[PBEsol+DMFT] AuFe₂Y₃ [P4/mmm]: largest instantaneous moment of a d shell = 2.189 μB